With r2SCAN+rVV10, we obtain for the potassium zinc gold selenide KZnAuSe2 [Cmme, #67] an absolute value of the nuclear quadrupole coupling constant of zinc of 5.30 MHz, a position of the highest-frequency peak in the zinc NQR spectrum of 1.52 MHz, a principal component of the electric field gradient at the selenium site of 11.0 ×10²¹ V/m² and an asymmetry parameter of the electric field gradient at Se of 0.60.